Simulation summary

We ran r2SCAN on hexagonal NdMgHg (P-62m, no. 189) and found that its cell volume is 234.7 Å³ and its number of atoms in the cell is 9.